First-principles data

At the DFT-HSE06 level, monoclinic FeV3O8 (C2) shows a theoretical band-gap energy of 1.0 eV. According to DFT-r2SCAN, Sr2Pd4Al5 (Pnma) has a B_0 of 86 GPa. According to DFT-PBEsol, tetragonal Ti3In (P4/mmm) has an E_form of -0.1 eV per atom. According to r2SCAN+rVV10, monoclinic CaZrSe3 (P2/m) has a volume of 27 Å3/atom. According to DFT-r2SCAN, orthorhombic Ba3Ca2Ag3 (Cmcm) has an energy above the ground-state hull of 23 meV/atom, an atomisation energy per atom of 2.56 eV per atom and a theoretical density of 4.52 g/cc. According to r2SCAN+rVV10, triclinic KSbSeS (P-1) has a volume of 30 Å3/atom. According to r2SCAN+rVV10 with HSE06 band edges, a vertical GaS/InSe heterostructure of monolayers (remark: this method failed a lab check: barrier for holes) has a valence band offset (InSe relative to GaS) of 0.383 eV. At the DFT-r2SCAN level, Ti6Ga2N (I4/mmm) shows a total magnetic moment per atom of 0.0 μB/atom. According to r2SCAN+rVV10, orthorhombic Lu(HSeO3)(SeO3)·2H2O (P2_12_12_1) has a theoretical lowest direct bandgap of 5.12 eV. According to DFT-r2SCAN, monoclinic Pb3TiO6 (C2/m) has a total magnetic moment per atom of 0.0 μB/atom. According to DFT-r2SCAN, monoclinic Na2ZnGe2S6 (Cc) (remark: signs depend on the cell's orientation) has a r62 of 1.55 pm/V, a r21 of 1.54 pm/V, a r11 of 1.11 pm/V, a r13 of -0.86 pm/V, a r51 of -0.81 pm/V and a r53 of -0.56 pm/V. According to vdW-DF3-opt1, a (1 0 0)-oriented tetragonal WPtNi2 surface (I-4m2) (7.3 Å thick film) has an electronic density of states near the Fermi level (within about 0.2 eV) of 0.791 states/eV per atom. At the an optimally tuned hybrid (PBE-based, with a spin-orbit correction) level, orthorhombic BiVO4 shows a theoretical E_g^dir − E_g (optimally tuned hybrid) of 0.00 eV. According to DFT-r2SCAN, Ni3Ti-type ZrPd3 has a root mean square atomic displacement (Zr, ∥ c, 298 K) of 0.070 Å, a square root of the mean-square displacement (MSD) of Zr along an axis normal to c at 298 K of 0.067 Å, a root mean square atomic displacement (Pd, ∥ c, 298 K) of 0.070 Å and a square root of the mean-square displacement (MSD) of Pd along an axis normal to c at 298 K of 0.068 Å. At the PBEsol with spin–orbit coupling level, tetragonal Y2Pt2In (P4/mbm) shows a ħω_p,a of 3.5 eV and a plasma frequency ω_p along c of 4.3 eV. At the r2SCAN shifted to the HSE06 gap level, tetragonal Zr2OsPtSb2 (I-42d) shows a theoretical excess of the optical onset over the energy gap of 0.39 eV, an absorption threshold for vertical transitions at α = 10 μm⁻¹ of 2.30 eV, an absorption coefficient at 589 nm from direct transitions of 0.40 per μm and a photovoltaic efficiency limit of a 0.5 μm film from direct optical transitions of 16.2 %.